{"formula": "C3H3O3F4", "sg": "C2/c", "xc": "r2SCAN+rVV10", "electron mass (at 5° from the normal to the bc plane) [m_e]": 2.4, "electron mass (at 5° from c) [m_e]": 9.8, "electron mass (along b) [m_e]": 9.9}
{"formula": "cobalt iridium antimonide (CoIrSb6)", "sg": "C2/m", "xc": "r²SCAN", "electron mass (along a) [m_e]": 0.083, "electron mass (normal to the ab plane) [m_e]": 0.20, "electron mass (along b) [m_e]": 0.42}
{"formula": "ZnH2C4O4", "sg": "C2/c", "xc": "r²SCAN", "electron mass (along b) [m_e]": 2.5, "electron mass (along a) [m_e]": 4.7}
{"formula": "zinc tin selenide (ZnSn2Se4)", "sg": "C2", "xc": "r2SCAN+rVV10", "electron mass (along a) [m_e]": 0.18, "electron mass (along b) [m_e]": 0.32, "electron mass (normal to the ab plane) [m_e]": 0.38}
{"formula": "6H-carborundum", "xc": "r²SCAN", "electron mass (in the ab plane) [m_e]": 0.36, "electron mass (along c) [m_e]": 2.0, "observed": "electron mass = 0.42 m_e (6H, in the basal plane, 300 K, average perpendicular to c), electron mass = 2 m_e (6H, along c, M-L direction)"}
{"formula": "sodium silver palladium oxide (Na4AgPd3O8)", "sg": "C2/m", "xc": "r²SCAN", "electron mass (along b) [m_e]": 5.8, "electron mass (at 15° from the normal to the bc plane) [m_e]": 22}
{"formula": "lanthanum cobalt technetium oxide (LaCoTcO6)", "sg": "P312", "xc": "r2SCAN+U", "electron mass (in the ab plane) [m_e]": 12, "electron mass (along c) [m_e]": 5.3}
{"formula": "ordered SrSe0.8S0.2", "sg": "I4/mmm", "xc": "r2SCAN+rVV10", "electron mass (in the ab plane) [m_e]": 0.39, "electron mass (along c) [m_e]": 0.42}
{"formula": "rubidium cobalt bromide (RbCoBr3)", "sg": "P63/mmc", "xc": "r2SCAN+U+rVV10", "electron mass (in the ab plane) [m_e]": 21, "electron mass (along c) [m_e]": 27}
{"formula": "C28H30MnN4O8", "sg": "P-1", "xc": "r2SCAN+rVV10", "electron mass (at 2° from a) [m_e]": 1.3, "electron mass (at 17° from b) [m_e]": 12}
{"formula": "C12H8CuIN2", "sg": "P-1", "xc": "r2SCAN+rVV10", "electron mass (at 2° from b) [m_e]": 1.4, "electron mass (at 19° from c) [m_e]": 6.3, "electron mass (at 17° from the normal to the bc plane) [m_e]": 11}
{"formula": "In2GaCl3", "sg": "P-1", "xc": "r2SCAN+rVV10", "electron mass (at 14° from [101]) [m_e]": 0.40, "electron mass (at 9° from [11−1]) [m_e]": 0.42, "electron mass (at 18° from [011]) [m_e]": 0.49}
{"formula": "AZTS", "sg": "I-4", "xc": "r²SCAN", "electron mass (in the ab plane) [m_e]": 0.18, "electron mass (along c) [m_e]": 0.16}
{"formula": "magnesium beryllium fluoride (MgBe2F6)", "sg": "C2/c", "xc": "r²SCAN", "electron mass (at 4° from the normal to the ab plane) [m_e]": 0.61, "electron mass (at 4° from a) [m_e]": 0.62, "electron mass (along b) [m_e]": 0.64}
{"formula": "double perovskite Sr2DyNbO6", "xc": "r²SCAN", "electron mass (along b) [m_e]": 0.89, "electron mass (along a) [m_e]": 1.0, "electron mass (normal to the ab plane) [m_e]": 1.2}
{"formula": "barium uranium nitride (Ba2UN3)", "sg": "Cmme", "xc": "r²SCAN", "electron mass (along b) [m_e]": 0.76, "electron mass (along c) [m_e]": 0.99, "electron mass (along a) [m_e]": 2.5}
{"formula": "zinc molybdenum oxide (Zn2Mo3O8)", "sg": "P63mc", "xc": "r2SCAN+U", "electron mass (in the ab plane) [m_e]": 7.4, "electron mass (along c) [m_e]": 14}
{"formula": "manganese tin bromide (MnSn2Br6)", "sg": "C2/m", "xc": "r2SCAN+U+rVV10", "electron mass (along b) [m_e]": 0.34, "electron mass (at 6° from the normal to the ab plane) [m_e]": 0.95, "electron mass (at 6° from a) [m_e]": 1.5}
{"formula": "SrCeCuSe2S", "sg": "Cmcm", "xc": "r2SCAN+rVV10", "electron mass (along a) [m_e]": 0.49, "electron mass (along b) [m_e]": 0.80, "electron mass (along c) [m_e]": 1.2}
{"formula": "Li2SrP2O7", "sg": "R32", "xc": "r²SCAN", "electron mass (in the ab plane) [m_e]": 0.61, "electron mass (along c) [m_e]": 0.62}
{"formula": "K4OI2", "sg": "I4/mmm", "xc": "r2SCAN+rVV10", "electron mass (in the ab plane) [m_e]": 0.35, "electron mass (along c) [m_e]": 0.40}
{"formula": "K3AcBi2S6", "sg": "C2/m", "xc": "r2SCAN+rVV10", "electron mass (along a) [m_e]": 0.62, "electron mass (along b) [m_e]": 0.66, "electron mass (normal to the ab plane) [m_e]": 7.7}
{"formula": "thallium barium iodide (Tl2BaI4)", "sg": "Cmmm", "xc": "r2SCAN+rVV10", "electron mass (along c) [m_e]": 0.21, "electron mass (along a) [m_e]": 0.28, "electron mass (along b) [m_e]": 1.0}
{"formula": "sodium calcium protactinium sulfide (Na2Ca3PaS6)", "sg": "C2/m", "xc": "r²SCAN", "electron mass (along b) [m_e]": 0.84, "electron mass (at 18° from a) [m_e]": 2.1, "electron mass (at 18° from the normal to the ab plane) [m_e]": 3.4}
{"formula": "copper tantalum niobium sulfide (Cu15Ta3Nb2S20)", "sg": "P-42m", "xc": "r²SCAN", "electron mass (in the ab plane) [m_e]": 1.2}
{"formula": "BaMnF4", "sg": "I41/amd", "xc": "r2SCAN+U", "electron mass (in the ab plane) [m_e]": 0.66, "electron mass (along c) [m_e]": 0.67}
{"formula": "strontium palladium oxide (Sr4PdO6)", "sg": "R-3c", "xc": "r²SCAN", "electron mass (in the ab plane) [m_e]": 3.1, "electron mass (along c) [m_e]": 3.8}
{"formula": "Li3AmBr6", "sg": "C2", "xc": "r2SCAN+rVV10", "electron mass (at 9° from [101]) [m_e]": 5.8, "electron mass (along b) [m_e]": 16}
{"formula": "C23H28N2O5", "sg": "C2", "xc": "r2SCAN+rVV10", "electron mass (along b) [m_e]": 0.92, "electron mass (along a) [m_e]": 1.7, "electron mass (normal to the ab plane) [m_e]": 47}
{"formula": "sodium lanthanum actinium sulfide (Na2LaAcS4)", "sg": "P2/m", "xc": "r2SCAN+rVV10", "electron mass (at 2° from [10−1]) [m_e]": 0.58, "electron mass (along b) [m_e]": 0.74, "electron mass (at 2° from [101]) [m_e]": 0.76}
{"formula": "magnesium beryllium sulfide (MgBeS2)", "sg": "I-42d", "xc": "r²SCAN", "electron mass (in the ab plane) [m_e]": 0.39, "electron mass (along c) [m_e]": 0.49}
{"formula": "gallium aluminum antimonide (GaAl2Sb3)", "sg": "Cc", "xc": "r2SCAN+rVV10", "electron mass (at 21° from the normal to the bc plane) [m_e]": 0.22, "electron mass (at 21° from c) [m_e]": 0.31, "electron mass (along b) [m_e]": 0.31}